Calculated properties

hydroxylborite (Mg3(BO3)(OH)3) / r2SCAN meta-GGA / vibrational entropy at 50 K: 3 J/(mol K) / vibrational entropy at 100 K: 22 J/(mol K) / vibrational entropy at 200 K: 90 J/(mol K) / vibrational entropy at 298 K: 159 J/(mol K) / vibrational entropy at 600 K: 322 J/(mol K) / vibrational entropy at 1000 K: 463 J/(mol K)
δ-Ni2Al3 [P-3m1] / r2SCAN meta-GGA / vibrational entropy at 50 K: 3.5 J/(mol K) / vibrational entropy at 100 K: 22.5 J/(mol K) / vibrational entropy at 200 K: 73.0 J/(mol K) / vibrational entropy at 298 K: 114.0 J/(mol K) / vibrational entropy at 600 K: 195.0 J/(mol K) / vibrational entropy at 1000 K: 257.0 J/(mol K) [lab value: standard entropy 136.5 J/(mol K) (δ, 298 K)]
BiAs3Se6 [P21/m, monoclinic] / r2SCAN+rVV10 / vibrational entropy at 50 K: 74 J/(mol K) / vibrational entropy at 100 K: 179 J/(mol K) / vibrational entropy at 200 K: 326 J/(mol K) / vibrational entropy at 298 K: 421 J/(mol K) / vibrational entropy at 600 K: 592 J/(mol K) / vibrational entropy at 1000 K: 718 J/(mol K)
ordered In0.5Al0.5P [P-4m2, tetragonal] / r2SCAN meta-GGA / vibrational entropy at 50 K: 5.0 J/(mol K) / vibrational entropy at 100 K: 15.4 J/(mol K) / vibrational entropy at 200 K: 35.8 J/(mol K) / vibrational entropy at 298 K: 51.8 J/(mol K) / vibrational entropy at 600 K: 84.0 J/(mol K) / vibrational entropy at 1000 K: 108.8 J/(mol K)